Simulation summary

Si2GeC (P-4m2, tetragonal) / WC (remark: doubtful: it includes the strain energy of another functional's geometry) / energy of mixing ΔE_mix (reference states: SiC and SiGe, both in space group F-43m): 403.5 meV atom⁻¹